DFT results

When CaPdSn intermetallic (Pnma) is calculated with DFT-r2SCAN, the cell volume V (Z = 4) is 271.9 Å³ and the volume per atom is 22.66 Å³. When normal spinel Mg2SnO4 (Fd-3m) is calculated with DFT-PBE, the cell volume V (Z = 8) is 652.2 Å³ and the volume per atom is 11.65 Å³. We ran DFT-PBE on cubic sodium tantalum oxide (Pm3̄m) and found that its cell volume V is 63.16 Å³ and its number of atoms in the cell is 5. We ran vdW-DF on TiIn4N5 (I-4m2) and found that its cell volume V is 325.3 Å³, its number of atoms in the cell is 20 and its volume per atom is 16.27 Å³. We ran SOGGA on the tantalum niobium tungsten carbide TaNbW₂C₃ (R3m) and found that its cell volume V (hexagonal axes, 21 atoms) is 242.7 Å³. When aluminum orthovanadate (AlVO₄) (I4̄) is calculated with r²SCAN+U, the cell volume V (12 atoms) is 243.0 Å³. We ran DFT-r2SCAN on LaZnGa₃ intermetallic (I4mm) and found that its cell volume V is 198.5 Å³, its number of atoms in the cell is 10 and its volume per atom is 19.85 Å³. When ordered MgSbS₂Br₀.₅Cl₀.₅ (Cm) is calculated with mBEEF, the cell volume V is 481.2 Å³ and the number of atoms in the cell is 20. When Sc9Al3O2 (P-3m1) is calculated with DFT-PBEsol, the cell volume V is 248.8 Å³, the number of atoms in the cell is 14 and the volume per atom is 17.77 Å³. When ZnNi2In (P63/mmc) is calculated with r²SCAN+rVV10, the cell volume V (Z = 2) is 111.2 Å³. We ran DFT-r2SCAN on the barium tin oxide BaSnO₂ (C2/c) and found that its cell volume V (16 atoms) is 307.2 Å³. When the yttrium aluminum nitride YAlN₂ (P2/m) is calculated with PET-MAD-S 1.6 (machine-learned potential), the cell volume V (12 atoms) is 139.7 Å³. We ran DFT-r2SCAN on Ba2SrZr3O9 (Pmm2) and found that its cell volume V (Z = 1) is 220.1 Å³. When Hf7Nb(P2O7)8 (P1) is calculated with DFT-r2SCAN, the cell volume V (Z = 1) is 1176 Å³. When the hafnium zirconium carbide HfZr₂C₃ (I4/mmm) is calculated with r²SCAN+D3(BJ)+SOC, the cell volume V (12 atoms) is 152.9 Å³. When Mg₃PdCu intermetallic (Cmcm) is calculated with r²SCAN+rVV10, the cell volume V (Z = 4) is 333.2 Å³. We ran optB86b-vdW on HfPd₃ intermetallic (Pm3̄m) and found that its cell volume V is 62.89 Å³, its number of formula units Z is 1 and its volume per atom is 15.72 Å³. When NaNi(CO₃)(SO₄) (P2₁) is calculated with r²SCAN+U, the cell volume V is 292.2 Å³, the number of formula units Z is 2 and the volume per atom is 13.28 Å³. When the strontium calcium titanium oxide SrCaTi₂O₆ (P4mm) is calculated with DFT-r2SCAN, the cell volume V is 117.6 Å³, the number of formula units Z is 1 and the volume per atom is 11.76 Å³. When Cs2Ag2ZnP2 (C2/m) is calculated with DFT-HSE06, the cell volume V is 520.9 Å³ and the number of formula units Z is 2. When the europium nickel arsenide EuNi₅As₃ (Cmcm) is calculated with PBE+U, the cell volume V (36 atoms) is 544.7 Å³. When diantimony pentoxide (Sb₂O₅) (C2/c) is calculated with BLYP, the cell volume V is 351.7 Å³ and the number of atoms in the cell is 28. We ran PBEsol+D3 on Mg3Cd4SeTe6 (Cm) and found that its cell volume V is 887.8 Å³ and its number of formula units Z is 2. When Pd₄Ag₃ intermetallic (C2/m) is calculated with DFT-PBEsol, the cell volume V is 215.0 Å³ and the number of formula units Z is 2.